chalcopyrite cadmium tin diarsenide; r²SCAN+rVV10; density 5.65 g/cm³; energy above competing phases -52 meV/atom; cohesive energy 2.91 eV/atom [experiment: density 5.72 g/cm³ (chalcopyrite)]
CaGeO5Zr (P-1, #2), 600 K; r²SCAN; median free path (heat carriers) 2.0 nm; median speed (heat carriers) 3.3 km/s; median lifetime (heat carriers) 0.74 ps
Rb2O (110) (Fm-3m)/CdSe (10-10) (P63mc); r²SCAN+rVV10 with HSE06 band edges; valence offset (film less substrate) 0.701 eV; conduction offset (film less substrate) 1.99 eV
AsCa (P-62m, #189); rev-vdW-DF2; formation energy -1.16 eV per atom
Pr3Sb5O12 (I-43m); r²SCAN; rms displacement along one axis at 298 K (Pr) 0.081 Å; rms displacement along one axis at 298 K (Sb) 0.083 Å; rms displacement along one axis at 298 K (O) 0.097 Å
Cl5CuK2Mn (Cmc21, #36); r²SCAN+U+rVV10; electrons per atom (filled shells, Cl 3p) 5.7; band centre from the valence band top (filled shells, Cl 3p) -4.17 eV
ScInN2 (P-4m2), +1.5% uniaxial strain along [001]; HSE06+BSE; refractive index at 589 nm with excitons 2.818
Mn4SSe3 (P-43m, #215); PBEsol+DMFT (remark: not the ground state); largest lasting moment of a d shell in the paramagnet 4.419 μB; largest instantaneous moment of a d shell 4.470 μB